{"formula": "Mo3Mn4P4", "sg": "Amm2", "xc": "DFT (r2SCAN)", "net magnetic moment [μB per formula unit]": 0.00}
{"formula": "Sr6MgAl2", "sg": "Immm", "xc": "DFT (r2SCAN)", "net magnetic moment [μB per formula unit]": 0.80}
{"formula": "Pb5Sn(CO3)6", "sg": "Cm", "xc": "DFT (r2SCAN)", "net magnetic moment [μB per formula unit]": 0.00}
{"formula": "TlPt2S3", "sg": "P-3m1", "xc": "r2SCAN+rVV10", "net magnetic moment [μB per formula unit]": 0.00}
{"formula": "RbPdCrF6", "sg": "F-43m", "xc": "r2SCAN+U", "net magnetic moment [μB per formula unit]": 5.00}
{"formula": "Ni4Zn6Si2H", "sg": "Fd-3m", "xc": "DFT (r2SCAN)", "net magnetic moment [μB per formula unit]": 0.00}
{"formula": "YSc3B2", "sg": "P6/mmm", "xc": "DFT-PBEsol", "net magnetic moment [μB per formula unit]": 0.00}
{"formula": "Gd2SeS", "sg": "R-3m", "xc": "DFT (r2SCAN)", "net magnetic moment [μB per formula unit]": 0.00}